First-principles data

Formula, Symmetry, Method, Result
BaAg₃₅, #187, DFT (r2SCAN), cell volume V 649.4 Å³; number of formula units Z 1; volume per atom 18.04 Å³
Rb₄Mg₂PbSn, #38, DFT (r2SCAN), cell volume V 700.3 Å³; number of atoms in the cell 16
TaMn₄Ru, #216, WC, cell volume V 290.9 Å³; number of formula units Z 4; volume per atom 12.12 Å³
Tb₉Sb₅O₅, #85, DFT (r2SCAN), cell volume V (38 atoms) 867.2 Å³; volume per atom 22.82 Å³
K2BiPuSe4, P2/m, r2SCAN+rVV10, cell volume V 240.1 Å³; number of atoms in the cell 8
InZrCu₄, #216, DFT (r2SCAN), cell volume V 349.2 Å³; number of atoms in the cell 24
GeSb, #53, N12, cell volume V 366.2 Å³; number of atoms in the cell 16
GaAl2P3, Imm2, hybrid DFT (HSE06), cell volume V 245.2 Å³; number of atoms in the cell 12
ZrGaSi, #187, PET-OMAD-S (machine-learned potential), cell volume V (3 atoms) 50.29 Å³
SrAgSBr, #129, SevenNet-0 (machine-learned potential), cell volume V 213.4 Å³; number of atoms in the cell 8
MgHfO₂(OH)₂, #14, r2SCAN+rVV10, cell volume V (Z = 2) 144.2 Å³; volume per atom 9.010 Å³
MgZnSn₂P₄O₁₆, #12, DFT (r2SCAN), cell volume V 549.3 Å³; number of formula units Z 2
Li₃MgO, #221, HSEsol+SOC, cell volume V 67.40 Å³; number of atoms in the cell 5
ZrTe, #129, DFT (LDA), cell volume V 93.63 Å³; number of formula units Z 2
Ga₃Al₅PAs₇, #6, PET-OMAD-S (machine-learned potential), cell volume V 360.2 Å³; number of formula units Z 1
Be2ZnSe3, Cc, DFT-PBEsol, cell volume V 446.7 Å³; number of formula units Z 4; volume per atom 18.61 Å³